Computed values

Calculations on Sc3Zn8 (Immm) with r2SCAN meta-GGA yield an interband contribution to ε2 at 0.5 eV of 52, an interband contribution to ε2 at 0.75 eV of 47, an interband contribution to ε2 at 1 eV of 36, an interband contribution to ε2 at 1.25 eV of 26, an interband contribution to ε2 at 1.5 eV of 18 and an interband contribution to ε2 at 2 eV of 11. Calculations on TiScSb (P4/nmm, no. 129) with r2SCAN meta-GGA yield a bulk elastic modulus of 95 GPa. Calculations on La10Ge3Sb3 (P-62m, no. 189) with r2SCAN meta-GGA yield a total spin magnetic moment with spin-orbit coupling of 6.41 μB per formula unit. With r2SCAN meta-GGA, we obtain for Ga6RuSr (P4/mmm, no. 123) a spectral reflectance R(λ) at 450 nm of 49 %, a spectral reflectance R(λ) at 550 nm of 51 %, a spectral reflectance R(λ) at 633 nm of 62 % and a spectral reflectance R(λ) at 650 nm of 65 %. With HSE06 hybrid DFT, we obtain for In2Au2Co (P3m1, no. 156) (remark: doubtful) an elastic constant C11 of 104.9 GPa, an elastic constant C12 of 105.1 GPa, an elastic constant C13 of 54.43 GPa, an elastic constant C33 of 157.2 GPa and an elastic constant C44 of 38.23 GPa. With r2SCAN+rVV10, we obtain for BiPr2 (I4/mmm, no. 139) a DOS(EF) of 0.80 per eV per atom. With r2SCAN meta-GGA, we obtain for Ti2ON (P4/mmm, no. 123) a shear modulus of 146 GPa and an elastic modulus (E) of 367 GPa. With HSE06 + SOC, we obtain for mobile holes (h⁺) in Zn2SrN2 (P-3m1, no. 164) a thermoelectric power at 900 K and a carrier density of 1e+18 cm⁻³ of 718 μV K⁻¹, a thermoelectric power at 900 K and a carrier density of 1e+19 cm⁻³ of 520 μV K⁻¹, a thermoelectric power at 900 K and a carrier density of 1e+20 cm⁻³ of 325 μV K⁻¹ and a thermoelectric power at 900 K and a carrier density of 1e+21 cm⁻³ of 154 μV K⁻¹. With DFT (PBEsol), we obtain for germanium dioxide (Pna21, no. 33) (+1% strain along the [100] axis, no transverse cell relaxation) a computed direct gap Eg,dir of 3.708 eV. Experiment gives unstrained GeO2 (rutile, P42/mnm) a band gap of 4.68 eV. With r2SCAN meta-GGA, we obtain for a neutral vacant silicon site (site 2 of 5) in Ge2Si9C (Cm, no. 8) (48 atoms/cell) a mean outward displacement of first-shell atoms from the defect site of -0.553 Å and a maximum host-atom displacement Δr_max of 2.017 Å. Calculations on MgIrGa3 (P21/m) with r2SCAN meta-GGA yield a mean atoms-in-molecules (AIM) charge on Mg of 1.53 e, a mean atoms-in-molecules (AIM) charge on Ir of -1.65 e and a mean atoms-in-molecules (AIM) charge on Ga of 0.04 e. With r2SCAN+rVV10, we obtain for RbKSc2Br8 (R-3) a closest Sc–Br contact distance of 2.47 Å, a closest K–Br contact distance of 3.28 Å and a closest Rb–Br contact distance of 3.70 Å.